First-principles data

| compound | space group | theory | result |
|---|---|---|---|
| BaMg2Ga2N4 | Cm | r2SCAN | number of electrons in occupied 2p states per N atom 4.6; centre of gravity of the occupied N 2p states with respect to the top of the valence band -1.80 eV |
| hexagonal VLaSi₃ | P6₃/mmc, #194 | r2SCAN | number of electrons in occupied 3p states per Si atom 2.8; EF-referenced center of mass of the occupied Si 3p partial DOS -3.21 eV |
| Fe3W(PO4)6 | R3 | r2SCAN+U | number of electrons in occupied 3d states per Fe atom 5.6; EF-referenced center of mass of the occupied Fe 3d partial DOS -5.68 eV; number of electrons in occupied 5d states per W atom 3.0; EF-referenced center of mass of the occupied W 5d partial DOS -5.58 eV; number of electrons in occupied 3p states per P atom 1.0; EF-referenced center of mass of the occupied P 3p partial DOS -5.09 eV |
| rhombohedral Al₃PtPd₃Ge | R3, #146 | r2SCAN | number of electrons in occupied 4d states per Pd atom 9.3; EF-referenced center of mass of the occupied Pd 4d partial DOS -4.36 eV; number of electrons in occupied 5d states per Pt atom 9.0; EF-referenced center of mass of the occupied Pt 5d partial DOS -4.60 eV; number of electrons in occupied 3p states per Al atom 2.1; EF-referenced center of mass of the occupied Al 3p partial DOS -4.80 eV |
| monoclinic ScCu₂Rb₂S₄ | C2/m, #12 | r2SCAN | number of electrons in occupied 4p states per Rb atom 6.0; EF-referenced center of mass of the occupied Rb 4p partial DOS -11.09 eV; number of electrons in occupied 3d states per Cu atom 9.6; EF-referenced center of mass of the occupied Cu 3d partial DOS -2.19 eV; number of electrons in occupied 3d states per Sc atom 1.6; number of electrons in occupied 3p states per S atom 5.0 |
| tetragonal Bi₂Ni₄Ti₃Sb₂ | I4̄2m, #121 | r2SCAN | number of electrons in occupied 3d states per Ti atom 2.9; centre of gravity of the occupied Ti 3d states with respect to the top of the valence band -1.88 eV; number of electrons in occupied 3d states per Ni atom 8.9; centre of gravity of the occupied Ni 3d states with respect to the top of the valence band -2.22 eV; number of electrons in occupied 6s states per Bi atom 1.7; centre of gravity of the occupied Bi 6s states with respect to the top of the valence band -11.33 eV |
| monoclinic CsMo₂O₁₁P₂ | P2₁/c, #14 | r2SCAN+U | number of electrons in occupied 2p states per O atom 4.9; centre of gravity of the occupied O 2p states with respect to the top of the valence band -3.80 eV |
| Ba2Pd6SbTe | C2/m | r2SCAN | number of electrons in occupied 5p states per Sb atom 3.7; EF-referenced center of mass of the occupied Sb 5p partial DOS -3.50 eV; number of electrons in occupied 5s states per Te atom 1.7; EF-referenced center of mass of the occupied Te 5s partial DOS -12.64 eV; number of electrons in occupied 5p states per Te atom 4.5; EF-referenced center of mass of the occupied Te 5p partial DOS -4.32 eV |
| rhombohedral Mn₃Y₃S₈ | R3̄m, #166 | r2SCAN | number of electrons in occupied 4d states per Y atom 1.8; number of electrons in occupied 3d states per Mn atom 5.2; EF-referenced center of mass of the occupied Mn 3d partial DOS -3.10 eV; number of electrons in occupied 3p states per S atom 4.9; EF-referenced center of mass of the occupied S 3p partial DOS -2.61 eV |
| monoclinic FeCa₄O₅ | C2/m, #12 | r2SCAN+U | number of electrons in occupied 3d states per Fe atom 6.2; centre of gravity of the occupied Fe 3d states with respect to the top of the valence band -3.36 eV; number of electrons in occupied 2p states per O atom 5.4; centre of gravity of the occupied O 2p states with respect to the top of the valence band -2.48 eV |
| rhombohedral WGd₆O₁₂ | R3̄, #148 | r2SCAN | number of electrons in occupied 5d states per Gd atom 1.2; centre of gravity of the occupied Gd 5d states with respect to the top of the valence band -2.37 eV; number of electrons in occupied 4f states per Gd atom 7.1; centre of gravity of the occupied Gd 4f states with respect to the top of the valence band -2.07 eV; number of electrons in occupied 5d states per W atom 3.0; centre of gravity of the occupied W 5d states with respect to the top of the valence band -4.48 eV |
| YRh2Bi2 | Pmmn | r2SCAN | number of electrons in occupied 6p states per Bi atom 3.2; EF-referenced center of mass of the occupied Bi 6p partial DOS -3.58 eV |
| rhombohedral PdTl₃Na₃O₈ | R3̄m, #166 | r2SCAN | number of electrons in occupied 2p states per O atom 5.0; centre of gravity of the occupied O 2p states with respect to the top of the valence band -2.14 eV |
| In6GaBi2 | Amm2 | r2SCAN+rVV10 | number of electrons in occupied 5s states per In atom 1.3; EF-referenced center of mass of the occupied In 5s partial DOS -4.59 eV; number of electrons in occupied 5p states per In atom 1.6; number of electrons in occupied 4s states per Ga atom 1.2; EF-referenced center of mass of the occupied Ga 4s partial DOS -5.84 eV; number of electrons in occupied 4p states per Ga atom 2.1 |
| orthorhombic Au₃Pt₂Ca₈ | Cmmm, #65 | r2SCAN | number of electrons in occupied 5d states per Pt atom 9.6; EF-referenced center of mass of the occupied Pt 5d partial DOS -3.11 eV; number of electrons in occupied 5d states per Au atom 9.8; EF-referenced center of mass of the occupied Au 5d partial DOS -4.97 eV |
| triclinic (H₃O)C₂O₂Cl₃·5H₂O | P1̄, #2 | r2SCAN+rVV10 | number of electrons in occupied 3p states per Cl atom 5.0; centre of gravity of the occupied Cl 3p states with respect to the top of the valence band -2.10 eV |